Computed values

Compound  Space group  Functional  Result
tetragonal AgCuIn2Te4  I-42m  r²SCAN+rVV10  mean on site force constant (Ag) 55 N/m; mean on site force constant (Cu) 68 N/m; mean on site force constant (In) 109 N/m; mean on site force constant (Te) 115 N/m
rhombohedral Mg3Sn4  R-3m  r²SCAN  electrons per atom (filled shells, Sn 5s) 1.8; band centre from the Fermi level (filled shells, Sn 5s) -7.05 eV; electrons per atom (filled shells, Sn 5p) 3.1; band centre from the Fermi level (filled shells, Sn 5p) -2.82 eV